Computed values

| Crystal | Space group | System | Functional | Surface electron affinity [eV] |
|---|---|---|---|---|
| Cu2O8Sr5 | No. 139 | (100) surface plane, outermost layer Sr2O2, subsurface Sr2O2, from the bulk band edges | DFT-r2SCAN | 2.74 |